Computed values

## Ca2Ru2CAs2 in C2/m
DFT (r2SCAN) results
n(Ru 4d) per atom summed over filled states: 7.4
centroid of the occupied Ru 4d PDOS (E_F = 0): -3.31 eV
n(C 2p) per atom summed over filled states: 3.2
centroid of the occupied C 2p PDOS (E_F = 0): -4.48 eV
n(As 4s) per atom summed over filled states: 1.7
centroid of the occupied As 4s PDOS (E_F = 0): -11.82 eV

## Co2Se3S in C2/m
r²SCAN+rVV10 results
real relative permittivity (n² − k²) at 633 nm: 2.3
imaginary permittivity ε″ at 633 nm: 17

## HfMn6GaGe5 in P6mm
DFT (r2SCAN) results
avg. Bader charge (Hf): 1.61 e
avg. Bader charge (Mn): 0.24 e
avg. Bader charge (Ga): -0.14 e
avg. Bader charge (Ge): -0.58 e

## P42/mnm SnO2(100) on P42/mnm MgSb2O6(001), fit 3
r²SCAN+rVV10 results
interface separation energy: 1.33 J/m2
shortest distance across the interface: 1.97 Å
interfacial dipole: 1.30 eV

## Au (111) deposited on CaTiO3 (100)
r²SCAN+rVV10 results
remark: this method failed a lab check: a work of adhesion's change between two substrates
work of interfacial separation per unit area: 0.71 J/m2
metal–substrate work of adhesion W_a (not exceeding 2σ_metal): 0.71 J/m2
contact angle: 115 deg

## Mg14GaAl in Amm2
DFT (r2SCAN) results
average Bader volume of Mg: 14.1 Å^3
average Bader volume of Ga: 46.6 Å^3
average Bader volume of Al: 49.7 Å^3

## HfSiSe in P4/nmm
r²SCAN+SOC results
remark: The undoped crystal's own electrons and holes change the coefficient by 10 μV/K or more up to 10²¹ per cm³ at 300 K, up to 10²¹ at 600 K and up to 10²¹ at 900 K, and the second set's often at heavier doping and lower temperature too. Those values, of which some even have their sign reversed, hang on the overlap, and on giving electrons and holes the same relaxation time. r2SCAN can close a real gap. HSE06 gives these bands no gap
intrinsic electrical conductivity in the a direction divided by the relaxation time at 300 K: 330 ×10¹⁸ per Ω m s
intrinsic electrical conductivity in the a direction divided by the relaxation time at 600 K: 330 ×10¹⁸ per Ω m s
intrinsic electrical conductivity in the a direction divided by the relaxation time at 900 K: 330 ×10¹⁸ per Ω m s
undoped conductivity σ along lattice vector c divided by scattering time τ at 300 K: 27 ×10¹⁸ per Ω m s
undoped conductivity σ along lattice vector c divided by scattering time τ at 600 K: 28 ×10¹⁸ per Ω m s
undoped conductivity σ along lattice vector c divided by scattering time τ at 900 K: 30 ×10¹⁸ per Ω m s

## Yb2Pd6In13 in C2/m
DFT (r2SCAN) results
average Bader volume of Yb: 17.2 Å^3
average Bader volume of Pd: 21.2 Å^3
average Bader volume of In: 21.2 Å^3